DFT results

Formula & Space group & Functional & Mean Bader basin volume V$_{Bader}$ of Fe [Å3] & Mean Bader basin volume V$_{Bader}$ of Co [Å3] & Mean Bader basin volume V$_{Bader}$ of Ni [Å3] \\
\hline
FeCo5Ni12 & Cmmm & r2SCAN meta-GGA & 10.1 & 10.4 & 10.8 \\